DFT results

formula & symmetry & functional & result \\
\hline
orthorhombic potassium scandium titanium oxide (KScTi2O6) & Pmm2 & DFT (PBEsol) & volume of the unit cell (Z = 1) 123.0 Å³; volume per atom 12.30 Å³ \\
orthorhombic ordered In0.5Ga0.5As & Pmc21 & PET-MAD-S 1.6 (machine-learned potential) & conventional cell volume 204.5 Å³; number of atoms in the cell 8 \\
hexagonal sodium silver gold telluride (Na2AgAuTe2) & P-6m2 & DFT (PBEsol) & unit-cell volume (Z = 1) 155.3 Å³ \\
tetragonal intermetallic MnNi2 & I41/amd & r2SCAN meta-GGA & volume of the unit cell 276.2 Å³; number of atoms in the cell 24 \\
orthorhombic BeB2O4 & Cmc21 & r2SCAN meta-GGA & unit cell volume (28 atoms) 192.6 Å³; volume per atom 6.880 Å³ \\
orthorhombic uranium iron silicide (UFeSi2) & Cmcm & r2SCAN meta-GGA & volume of the unit cell (Z = 4) 259.7 Å³; volume per atom 16.23 Å³ \\
tetragonal intermetallic Nb4IrCu3 & P4/mmm & revPBE & cell volume V 124.3 Å³; number of formula units Z 1 \\
Hf4Zr3Ti3Rh2 & R-3m & r2SCAN meta-GGA & unit-cell volume (hexagonal axes) 703.3 Å³; number of atoms in the cell 36 \\
antiperovskite Ca3SbN & - & DFT (PBE) & cell volume 115.2 Å³; number of formula units Z 1; volume per atom 23.05 Å³ \\
rhombohedral Ga5N3Sb2 & R3m & r2SCAN meta-GGA & volume of the unit cell (hexagonal axes, Z = 3) 511.0 Å³; volume per atom 17.03 Å³ \\
CsCl-type MgAg & - & r2SCAN meta-GGA & volume of the conventional unit cell (2 atoms) 36.14 Å³ \\
Ti2HfVGe2 & P-4m2 & DFT-LDA & volume of the conventional unit cell (Z = 1) 94.49 Å³ \\
rhombohedral intermetallic Sc4Ni2PtZn & R-3m & r2SCAN meta-GGA & conventional cell volume (hexagonal axes, Z = 3) 404.2 Å³ \\
LiCrUS4 & Imma & r2SCAN meta-GGA & conventional cell volume 604.5 Å³; number of formula units Z 4 \\
monoclinic intermetallic MoAu5 & P2/m & MACE-MPA-0 (machine-learned potential) & unit-cell volume 106.3 Å³; number of atoms in the cell 6 \\
AlB2-type YB2 & P6/mmm & r2SCAN meta-GGA & unit cell volume 36.44 Å³; number of formula units Z 1 \\
orthorhombic intermetallic Nb3Ru5Ni4 & Pmmm & HSE06 hybrid DFT & unit cell volume (12 atoms) 159.0 Å³ \\
MnNbP2 & P-3m1 & PET-OMat-S (machine-learned potential) & volume of the unit cell (Z = 1) 58.89 Å³; volume per atom 14.72 Å³ \\
orthorhombic lanthanum zinc silicide (La2ZnSi3) & Fmmm & r2SCAN meta-GGA & cell volume V (48 atoms) 1048 Å³ \\
monoclinic intermetallic Ba5Pt5Zn2 & C2/m & r2SCAN meta-GGA & unit-cell volume (Z = 2) 665.5 Å³ \\
rhombohedral radium cobalt rhenium oxide (Ra4CoRe2O12) & R-3m & r2SCAN+U & unit-cell volume (hexagonal axes) 832.2 Å³; number of formula units Z 3 \\
cubic Si4Ge3C & P-43m & r2SCAN+rVV10 & conventional cell volume 143.2 Å³; number of formula units Z 1 \\
monoclinic magnesium silicide (MgSi5) & P21/m & r2SCAN meta-GGA & unit-cell volume 232.2 Å³; number of atoms in the cell 12 \\
tetragonal vanadium selenide (V2Se) & P4/nmm & SCAN+rVV10 & unit cell volume (Z = 2) 93.96 Å³ \\